{"formula": "TiFeCuAl", "sg": "F-43m", "xc": "DFT (r2SCAN)", "cell volume [Å³]": 210.4, "number of atoms in the cell": 16}
{"formula": "niobium oxide Nb₂O₅", "sg": "Pmmn", "xc": "DFT (PBEsol)", "cell volume [Å³]": 194.9, "number of atoms in the cell": 14}
{"formula": "Fe-Rh-Pt compound Fe₆RhPt", "sg": "P4/mmm", "xc": "DFT (r2SCAN)", "cell volume [Å³]": 102.5, "number of atoms in the cell": 8}
{"formula": "tantalum gallium carbide Ta₂Ga₄C₅", "sg": "R3̄m", "xc": "DFT (r2SCAN)", "cell volume (hexagonal axes, 33 atoms) [Å³]": 387.4}
{"formula": "Ba-Au-Ga compound BaAu₃Ga", "sg": "I4mm", "xc": "TM", "cell volume [Å³]": 228.5, "number of formula units Z": 2, "volume per atom [Å³]": 22.85}
{"formula": "Sc₃AsSe₂", "sg": "Immm", "xc": "DFT (r2SCAN)", "cell volume [Å³]": 245.5, "number of atoms in the cell": 12}
{"formula": "AuSbO₄", "sg": "I4̄", "xc": "DFT (r2SCAN)", "cell volume (Z = 2) [Å³]": 182.4}
{"formula": "Ir-Ni-Sn compound IrNiSn₄", "sg": "P4/mmm", "xc": "AM05", "cell volume (6 atoms) [Å³]": 122.7}
{"formula": "Nb-W compound NbW", "sg": "Cmmm", "xc": "MACE-MPA-0 (machine-learned potential)", "cell volume (Z = 2) [Å³]": 68.03}
{"formula": "Sc-Zr-Tl compound ScZr₄Tl", "sg": "Cmmm", "xc": "HSE12s", "cell volume (12 atoms) [Å³]": 280.3}
{"formula": "Th₃B₂C₃", "sg": "P2/m", "xc": "DFT (r2SCAN)", "cell volume (Z = 1) [Å³]": 129.5, "volume per atom [Å³]": 16.19}
{"formula": "potassium cadmium plutonium oxide K₃Cd₂PuO₆", "sg": "C2/m", "xc": "DFT (r2SCAN)", "cell volume [Å³]": 370.1, "number of formula units Z": 2}
{"formula": "zinc beryllium titanium oxide Zn₁₅BeTi₁₆O₄₈", "sg": "R3", "xc": "r2SCANh", "cell volume (hexagonal axes) [Å³]": 2426, "number of formula units Z": 3}
{"formula": "Bi₃Ba₈PBr₄", "sg": "R3̄m", "xc": "r2SCAN+rVV10", "cell volume (hexagonal axes, Z = 3) [Å³]": 1972}
{"formula": "cubic double perovskite NbGdBa₂O₆", "xc": "DFT (r2SCAN)", "cell volume (Z = 4) [Å³]": 618.3, "volume per atom [Å³]": 15.46}
{"formula": "Sc-Mn-Ga compound ScMnGa", "sg": "P4/nmm", "xc": "DFT-LDA", "cell volume (6 atoms) [Å³]": 94.04}
{"formula": "AlGa₃NAs₃", "sg": "Pm", "xc": "B3LYP", "cell volume [Å³]": 160.1, "number of atoms in the cell": 8}
{"formula": "TiSi", "sg": "F-43m", "xc": "DFT-LDA", "cell volume [Å³]": 181.4, "number of formula units Z": 4}
{"formula": "Cs2Pb2STe2", "sg": "C2/m", "xc": "hybrid DFT (HSE06)", "cell volume [Å³]": 634.1, "number of atoms in the cell": 14}
{"formula": "rubidium nickel palladium fluoride Rb₃NiPd₂F₉", "sg": "P4/mmm", "xc": "r2SCAN+U", "cell volume [Å³]": 227.1, "number of atoms in the cell": 15}
{"formula": "lanthanum gold antimonide La₃Au₃Sb₄", "sg": "I4̄3d", "xc": "DFT (r2SCAN)", "cell volume (40 atoms) [Å³]": 1065}
{"formula": "Li₂Pt₂La₄In₇Mg", "sg": "P1", "xc": "DFT (r2SCAN)", "cell volume [Å³]": 386.7, "number of formula units Z": 1}
{"formula": "PdAuIn2", "sg": "P-3m1", "xc": "PET-OMat-S (machine-learned potential)", "cell volume [Å³]": 88.82, "number of atoms in the cell": 4}
{"formula": "CoSn2", "sg": "I4/mcm", "xc": "hybrid DFT (HSE06)", "cell volume [Å³]": 212.4, "number of formula units Z": 4, "volume per atom [Å³]": 17.70}
{"formula": "Al₃CuP₂Se₂", "sg": "P4̄m2", "xc": "DFT (r2SCAN)", "cell volume (Z = 1) [Å³]": 168.5, "volume per atom [Å³]": 21.06}
{"formula": "Nb-W-V compound NbW₄V₅", "sg": "P4/mmm", "xc": "hybrid DFT (HSE06)", "cell volume (Z = 1) [Å³]": 145.2}
{"formula": "Ta-Pt compound TaPt₅", "sg": "C2/m", "xc": "BLYP", "cell volume (12 atoms) [Å³]": 200.5}
{"formula": "Cu", "xc": "GFN1-xTB (tight binding)", "cell volume [Å³]": 55.85, "number of atoms in the cell": 4, "volume per atom [Å³]": 13.96}
{"formula": "Pt5Ni4Au", "sg": "P4/mmm", "xc": "DFT-LDA", "remark": "doubtful", "cell volume [Å³]": 131.0, "number of formula units Z": 1, "volume per atom [Å³]": 13.10}
{"formula": "C15H11Cl2NOS", "sg": "P-1", "xc": "r2SCAN+rVV10", "cell volume [Å³]": 661.5, "number of atoms in the cell": 62}
{"formula": "LaFClI", "sg": "R3m", "xc": "PBEsol+D3", "cell volume (hexagonal axes) [Å³]": 311.9, "number of atoms in the cell": 12}
{"formula": "cesium potassium copper chloride Cs₃KCu₂Cl₆", "sg": "P3̄m1", "xc": "r2SCAN+rVV10", "cell volume (12 atoms) [Å³]": 459.1, "volume per atom [Å³]": 38.26}